crystal & space group & functional & result \\
\hline
Na$_{3}$LuAt$_{6}$ & C2, monoclinic & r2SCAN+rVV10 & volume of the unit cell (20 atoms) 794.4 Å³; volume per atom 39.72 Å³ \\
ordered HgMo$_{0.5}$W$_{0.5}$O$_{4}$ & C2, monoclinic & DFT-PBEsol & unit cell volume (24 atoms) 325.9 Å³ \\